At the PET-OMat-S (machine-learned potential) level, In4Ni8Ti2ScZr [I4/mmm] (remark: without LO-TO splitting) shows a highest phonon wavenumber at q = 0 (without LO–TO splitting) of 238 1/cm. According to PET-OMat-S (machine-learned potential), Al2Si2O7 [Fd-3m] (remark: without LO-TO splitting) has a highest phonon wavenumber at q = 0 (without LO–TO splitting) of 946 1/cm. At the BLYP level, niobium diphosphide [C2/m] (+1% biaxial strain in the (001) plane) (remark: without LO-TO splitting) shows a highest phonon wavenumber at q = 0 (without LO–TO splitting) of 399 1/cm. According to HSE06, InAg2Sr [F-43m] (remark: without LO-TO splitting) has a highest phonon wavenumber at q = 0 (without LO–TO splitting) of 150 1/cm.